Within r2SCAN+rVV10, CsFe2TeSe2 (Cmcm) is found to have a cell volume V of 698.6 Å³ and a number of atoms in the cell of 24.
Within HSE06+D3, CdPo (F-43m) is found to have a unit cell volume (Z = 4) of 290.8 Å³ and a volume per atom of 36.35 Å³.
Within DFT-PBEsol, Nd₂Ti₂O₅Se (P4/mmm) is found to have a unit cell volume of 138.2 Å³ and a number of atoms in the cell of 10.
GaBi2Te (P4/mmm) was studied in r2SCAN+rVV10, where its unit-cell volume (Z = 1) equals 121.4 Å³.
Ta3Be2Si (Cmcm) was studied in DFT (LDA), where its conventional cell volume equals 315.6 Å³ and its number of formula units Z equals 4.
Within DFT-r2SCAN, TaZn₃ (P6̄m2) is found to have a unit-cell volume (4 atoms) of 61.89 Å³.
Cs3NaMn2I9 (P-3m1) was studied in r2SCAN+U+rVV10, where its volume of the conventional unit cell (Z = 1) equals 599.0 Å³.
Nb₂Tl (I4/mmm) was studied in optB88-vdW, where its conventional cell volume (Z = 2) equals 120.2 Å³ and its volume per atom equals 20.03 Å³.